| compound | space group | functional | result |
|---|---|---|---|
| Ti₂PtGe₂ | #127 | HSE12s | unit-cell volume (Z = 2) 154.7 Å³ |
| Be₃SeS₂ | #12 | PET-OMat-S+D3(BJ) (machine-learned potential) | unit-cell volume (24 atoms) 385.5 Å³ |
| InSb2Se3 | C2/m | HSE | unit-cell volume 732.5 Å³; number of atoms in the cell 24; volume per atom 30.52 Å³ |
| NbRuSn | #216 | r²SCAN | unit-cell volume (Z = 4) 237.0 Å³ |
| BaZn₃Al₄ | #123 | vdW-DF3-opt1 | unit-cell volume 159.0 Å³; number of formula units Z 1; volume per atom 19.87 Å³ |
| MgAsSe2Br | C2/m | r²SCAN | unit-cell volume (20 atoms) 507.9 Å³ |
| thallium chloroplatinate | #225 | GGA-PBEsol | unit-cell volume (36 atoms) 908.5 Å³ |
| K₂NbBr₂I₄ | #139 | r²SCAN | unit-cell volume (Z = 2) 688.0 Å³ |
| ZrRh3B | Pm-3m | r²SCAN | unit-cell volume (Z = 1) 69.45 Å³ |
| Hf₂AlSi₂ | #127 | r²SCAN | unit-cell volume (10 atoms) 166.1 Å³ |
| WAlBi | #107 | GGA-PBE | unit-cell volume 113.7 Å³; number of atoms in the cell 6 |
| TaRhCo | #194 | PET-OMat-S (machine-learned potential) | unit-cell volume (Z = 2) 83.71 Å³; volume per atom 13.95 Å³ |
| Ag₂Ge₂RuS₅ | #1 | r2SCAN+rVV10 | unit-cell volume 1560 Å³; number of formula units Z 8 |
| Rb₃ClBr₂ | #164 | GGA-PBEsol | unit-cell volume (6 atoms) 229.9 Å³ |
| lanthanum disilicate | #227 | r2SCAN+rVV10 | unit-cell volume (Z = 8) 992.4 Å³; volume per atom 11.28 Å³ |
| Hf2ZrSn2S10 | Cm | rVV10 | unit-cell volume 702.5 Å³; number of atoms in the cell 30 |
| TiTaCr2C2 | P4mm | SevenNet-0 (machine-learned potential) | unit-cell volume 65.74 Å³; number of atoms in the cell 6 |
| Sr₂TiSnO₆ | #123 | rigid-ion Morse (force field) | unit-cell volume 127.8 Å³; number of atoms in the cell 10 |
| Hf3Pb | P63/mmc | TM | unit-cell volume (Z = 2) 172.9 Å³ |
| CoAl₆ | #2 | r²SCAN | unit-cell volume 105.0 Å³; number of formula units Z 1; volume per atom 15.00 Å³ |
| MgRh₂S₄ | #227 | vdW-DF2 | unit-cell volume 1123 Å³; number of formula units Z 8 |
| HgCd₅Se₂Te₄ | #156 | LDA | unit-cell volume 379.3 Å³; number of formula units Z 1; volume per atom 31.61 Å³ |
| Co₆CrO₈ | #2 | PBE+U | unit-cell volume (15 atoms) 153.6 Å³ |
| NaLiH₄O₂BrI | #6 | GGA-PBEsol | unit-cell volume (Z = 1) 153.5 Å³; volume per atom 15.35 Å³ |